| compound | space group | functional | result |
|---|---|---|---|
| CuIrMg2 | P4/mmm | DFT-r2SCAN | resistivity–mean free path product along the worst axis 30.1 ×10⁻¹⁶ Ω m² |
| Cr2ZrTe4 | C2/m | r2SCAN+rVV10 | resistivity–mean free path product along the worst axis 128 ×10⁻¹⁶ Ω m²; current spin polarization 55 % |
| Sn4Rh5Sr2 | Fmmm | DFT-r2SCAN | resistivity–mean free path product along the worst axis 53.1 ×10⁻¹⁶ Ω m² |
| Yb3Pd4 | R-3 | DFT-r2SCAN | resistivity–mean free path product along the worst axis 24.0 ×10⁻¹⁶ Ω m²; current spin polarization 74 % |
| InCd2Ca | Cmcm | DFT-r2SCAN | resistivity–mean free path product along the worst axis 28.5 ×10⁻¹⁶ Ω m² |
| In3BiTe4 | Immm | r2SCAN+rVV10 | resistivity–mean free path product along the worst axis 16.5 ×10⁻¹⁶ Ω m² |
| CdPt5As | P4/mmm | DFT-r2SCAN | resistivity–mean free path product along the worst axis 15.7 ×10⁻¹⁶ Ω m² |
| GaZrHf2 | P4/mmm | DFT-r2SCAN | resistivity–mean free path product along the worst axis 13.5 ×10⁻¹⁶ Ω m² |